Simulation summary

r2SCAN predicts that Ti₂Ni₂InBi (I4̄2d, tetragonal) has a hole Frohlich coupling of 0.253, a hole polaron binding of 8.5 meV and a mean longitudinal polar phonon of 33 meV.

r2SCAN gives SrPbSiO₄ (P2₁2₁2₁, orthorhombic) a hole Frohlich coupling of 6.35 and a mean longitudinal polar phonon of 46 meV.

r2SCAN+rVV10 and r2SCAN gives Ca₅TeSe₄ (I4/m, tetragonal) a hole Frohlich coupling of 1.58, a hole polaron binding of 50 meV, a hole polaron mass of 0.83 m_e and a mean longitudinal polar phonon of 31 meV.

r2SCAN predicts that Al₅As₃Se₃ (Pmm2, orthorhombic) has a hole Frohlich coupling of 0.990, a hole polaron binding of 42 meV, a hole polaron mass of 1.5 m_e and a mean longitudinal polar phonon of 40 meV.

r2SCAN+rVV10 and r2SCAN gives MgTe (F-43m) a hole Frohlich coupling of 1.26, a hole polaron binding of 46 meV, a hole polaron mass of 1.3 m_e and a mean longitudinal polar phonon of 36 meV.

r2SCAN gives β-Na₂ThF₆ a hole Frohlich coupling of 11.4 and a mean longitudinal polar phonon of 43 meV.